We ran HSE06+SOC on p-type transport in Ba3Sr3As4P2 [P-62m] and found that its maximum power factor per unit relaxation time (PF/τ) at 300 K is 4.0 ×10¹⁰ W/(m K² s), its maximum power factor per unit relaxation time (PF/τ) at 600 K is 12 ×10¹⁰ W/(m K² s) and its maximum power factor per unit relaxation time (PF/τ) at 900 K is 17 ×10¹⁰ W/(m K² s). When electron carriers in AgMgGaTe3 [Cm] is calculated with HSE06+SOC, the maximum power factor divided by relaxation time at 300 K with a Seebeck coefficient magnitude of at least 100 μV/K is 6.5 ×10¹⁰ W/(m K² s). When p-type transport in Li2NbO3 [C2/m] is calculated with r²SCAN+SOC (remark: The undoped crystal's own electrons and holes change the coefficient by 10 μV/K or more up to 10¹⁸ per cm³ at 600 K and up to 10¹⁹ at 900 K, and the second set's often at heavier doping and lower temperature too. Those values hang on the gap, and on giving electrons and holes the same relaxation time. r2SCAN usually makes a gap too narrow. HSE06 gives these bands a gap of 1.64 eV), the maximum power factor per unit relaxation time (PF/τ) at 300 K is 8.8 ×10¹⁰ W/(m K² s), the maximum power factor per unit relaxation time (PF/τ) at 600 K is 22 ×10¹⁰ W/(m K² s) and the maximum power factor per unit relaxation time (PF/τ) at 900 K is 29 ×10¹⁰ W/(m K² s). When electron carriers in strontium peroxide (SrO2) [C2/c] is calculated with r²SCAN+SOC, the maximum power factor per unit relaxation time (PF/τ) at 300 K is 10 ×10¹⁰ W/(m K² s), the maximum power factor per unit relaxation time (PF/τ) at 600 K is 26 ×10¹⁰ W/(m K² s) and the maximum power factor per unit relaxation time (PF/τ) at 900 K is 44 ×10¹⁰ W/(m K² s). When electron carriers in Bi6WO12 [R-3] is calculated with HSE06+SOC, the maximum power factor divided by relaxation time at 300 K with a Seebeck coefficient magnitude of at least 100 μV/K is 4.1 ×10¹⁰ W/(m K² s). We ran r²SCAN+SOC on p-type transport in Ag2HgSnTe2Se2 [Fmm2] (remark: The undoped crystal's own electrons and holes change the coefficient by 10 μV/K or more up to 10¹⁹ per cm³ at 300 K, up to 10²⁰ at 600 K and up to 10²⁰ at 900 K, and the second set's often at heavier doping and lower temperature too. Those values, of which some even have their sign reversed, hang on the overlap, and on giving electrons and holes the same relaxation time. r2SCAN can close a real gap. HSE06 gives these bands a gap of 0.12 eV) and found that its maximum power factor per unit relaxation time (PF/τ) at 300 K is 12 ×10¹⁰ W/(m K² s), its maximum power factor per unit relaxation time (PF/τ) at 600 K is 31 ×10¹⁰ W/(m K² s) and its maximum power factor per unit relaxation time (PF/τ) at 900 K is 47 ×10¹⁰ W/(m K² s). When p-type transport in PtSiSb [Pbca] is calculated with HSE06+SOC, the maximum power factor per unit relaxation time (PF/τ) at 300 K is 21 ×10¹⁰ W/(m K² s), the maximum power factor per unit relaxation time (PF/τ) at 600 K is 53 ×10¹⁰ W/(m K² s) and the maximum power factor per unit relaxation time (PF/τ) at 900 K is 74 ×10¹⁰ W/(m K² s). When electron carriers in ZrSnO4 [Cmmm] is calculated with HSE06+SOC, the maximum power factor per unit relaxation time (PF/τ) at 300 K is 2.6 ×10¹⁰ W/(m K² s), the maximum power factor per unit relaxation time (PF/τ) at 600 K is 7.3 ×10¹⁰ W/(m K² s) and the maximum power factor per unit relaxation time (PF/τ) at 900 K is 13 ×10¹⁰ W/(m K² s). We ran HSE06+SOC on holes in AgCu2NbSe4 [P-42m] and found that its maximum power factor per unit relaxation time (PF/τ) at 300 K is 9.3 ×10¹⁰ W/(m K² s), its maximum power factor per unit relaxation time (PF/τ) at 600 K is 27 ×10¹⁰ W/(m K² s) and its maximum power factor per unit relaxation time (PF/τ) at 900 K is 43 ×10¹⁰ W/(m K² s). When p-type transport in MgSb4Se7 [C2/m] is calculated with r²SCAN+SOC (remark: The undoped crystal's own electrons and holes change the coefficient by 10 μV/K or more up to 10¹⁸ per cm³ at 600 K and up to 10¹⁹ at 900 K, and the second set's often at heavier doping and lower temperature too. Those values, of which some even have their sign reversed, hang on the gap, and on giving electrons and holes the same relaxation time. r2SCAN usually makes a gap too narrow. HSE06 gives these bands a gap of 0.57 eV), the maximum power factor per unit relaxation time (PF/τ) at 300 K is 24 ×10¹⁰ W/(m K² s), the maximum power factor per unit relaxation time (PF/τ) at 600 K is 40 ×10¹⁰ W/(m K² s) and the maximum power factor per unit relaxation time (PF/τ) at 900 K is 43 ×10¹⁰ W/(m K² s). When electrons in SrCa3Hf4O12 [Pm] is calculated with HSE06+SOC, the maximum power factor divided by relaxation time at 300 K with a Seebeck coefficient magnitude of at least 100 μV/K is 5.5 ×10¹⁰ W/(m K² s). We ran r²SCAN+SOC on electron carriers in BiSb7Te12 [C2/m] (remark: The undoped crystal's own electrons and holes change the coefficient by 10 μV/K or more up to 10¹⁸ per cm³ at 300 K, up to 10¹⁹ at 600 K and up to 10²⁰ at 900 K, and the second set's often at heavier doping and lower temperature too. Those values, of which some even have their sign reversed, hang on the gap, and on giving electrons and holes the same relaxation time. r2SCAN usually makes a gap too narrow. In the DFT code and without spin-orbit coupling, HSE06 gives these bands a gap of 0.48 eV) and found that its maximum power factor divided by relaxation time at 900 K with a Seebeck coefficient magnitude of at least 100 μV/K is 15 ×10¹⁰ W/(m K² s).